Simulation summary

the Sc/BP(001) metal-semiconductor junction was studied in DFT-r2SCAN, where its interface energy equals -1.59 J/m².
the PdSn3/O-terminated diamond(110) metal-semiconductor junction was studied in DFT-r2SCAN, where its interface energy equals 1.01 J/m².
the Sc3Si5/Si(001) metal-semiconductor junction, with interfacial Mo was studied in DFT-r2SCAN, where its interface energy equals 0.92 J/m².
the Pd2Ga/CdZnTe2(110) metal-semiconductor junction was studied in DFT-r2SCAN, where its interface energy equals 0.91 J/m².
Within DFT-r2SCAN, the TaB2/AlGaN2(10-10) metal-semiconductor junction is found to have an interface energy of 1.51 J/m².
the ZrGe/Si(001) metal-semiconductor junction was studied in DFT-r2SCAN, where its interface energy equals 0.795 J/m².
VIr3 on AlN(000-1) was studied in DFT-r2SCAN, where its interface energy equals 2.55 J/m².
Within DFT-r2SCAN, the V3Si/Si(110) metal-semiconductor junction, with interfacial C is found to have an interface energy of 0.78 J/m².
Zr2Cu on Si(111) was studied in DFT-r2SCAN, where its interface energy equals -1.72 J/m².
Rh2Si on BAs(001) was studied in DFT-r2SCAN, where its interface energy equals 0.98 J/m².
Within DFT-r2SCAN, the Ta5As4/AlSb(001) metal-semiconductor junction is found to have an interface energy of 1.46 J/m².
the RhSb/diamond(110) metal-semiconductor junction was studied in DFT-r2SCAN, where its interface energy equals 4.42 J/m².